[r²SCAN] tetragonal CeGe₂Pd₂ (space group I4/mmm, No. 139): unscreened Drude plasma energy = 4.08 eV, lowest principal unscreened plasma frequency = 3.61 eV, ħω of the lowest plasmon = 14.94 eV, −ε_1/ε_2 at 633 nm = 0.43, solar absorptance of an opaque sample = 43 %, visible light transmission (VLT) through a 10 nm film = 44 %
[r²SCAN] orthorhombic Hf₂Ni₂Si₃ (space group Cmcm, No. 63): unscreened Drude plasma energy = 2.45 eV, lowest principal unscreened plasma frequency = 1.81 eV, ħω of the lowest plasmon = 19.34 eV, solar absorptance of an opaque sample = 46 %, visible light transmission (VLT) through a 10 nm film = 21 %, width of the hyperbolic frequency range = 0.00 eV
[r²SCAN] tetragonal FeRu₃V₂ (space group P4/mmm, No. 123): unscreened Drude plasma energy = 3.91 eV, lowest principal unscreened plasma frequency = 3.19 eV, ħω of the lowest plasmon = 10.57 eV, solar absorptance of an opaque sample = 38 %, visible light transmission (VLT) through a 10 nm film = 9 %, width of the hyperbolic frequency range = 0.00 eV
[r²SCAN] monoclinic Cu₅Se₂Te₂ (space group C2/m, No. 12): unscreened Drude plasma energy = 3.36 eV, lowest principal unscreened plasma frequency = 2.39 eV, ħω of the lowest plasmon = 2.20 eV, width of the transparency window above the plasmon = 0.00 eV, −ε_1/ε_2 at 633 nm = 0.30, solar absorptance of an opaque sample = 49 %